{"formula": "Ga0.5Al0.5N/Ga0.9375Al0.0625N heterostructure grown on GaN(0001)", "xc": "HSE06 + SOC", "Ec(Al0.0625Ga0.9375N) - Ec(Al0.5Ga0.5N) [eV]": -0.493, "calculated band gap Eg of Ga0.5Al0.5N [eV]": 4.121, "calculated band gap Eg of Ga0.9375Al0.0625N [eV]": 3.346}
{"formula": "In0.0625Al0.9375P0.8125Sb0.1875/GaP0.375As0.625 heterostructure grown on GaAs(001)", "xc": "HSE06 + SOC", "Ec(GaAs0.625P0.375) - Ec(In0.0625Al0.9375P0.8125Sb0.1875) [eV]": 0.300, "Ev(In0.0625Al0.9375P0.8125Sb0.1875) - Ev(GaAs0.625P0.375) [eV]": -0.332, "calculated band gap Eg of In0.0625Al0.9375P0.8125Sb0.1875 [eV]": 1.637, "calculated band gap Eg of GaP0.375As0.625 [eV]": 1.605}
{"formula": "In0.5Al0.125Ga0.375As/In0.375Al0.625As on InP(001)", "xc": "HSE06 + SOC", "Ec(In0.375Al0.625As) - Ec(In0.5Al0.125Ga0.375As) [eV]": 0.579, "Ev(In0.5Al0.125Ga0.375As) - Ev(In0.375Al0.625As) [eV]": 0.207, "calculated band gap Eg of In0.5Al0.125Ga0.375As [eV]": 0.825, "calculated band gap Eg of In0.375Al0.625As [eV]": 1.61}
{"formula": "GaAs0.375P0.625/In0.25Al0.75P0.8125Sb0.1875 on GaAs(001)", "xc": "HSE06 + SOC", "Ec(In0.25Al0.75P0.8125Sb0.1875) - Ec(GaAs0.375P0.625) [eV]": -0.205, "Ev(GaAs0.375P0.625) - Ev(In0.25Al0.75P0.8125Sb0.1875) [eV]": 0.203, "calculated band gap Eg of GaAs0.375P0.625 [eV]": 1.682, "calculated band gap Eg of In0.25Al0.75P0.8125Sb0.1875 [eV]": 1.680}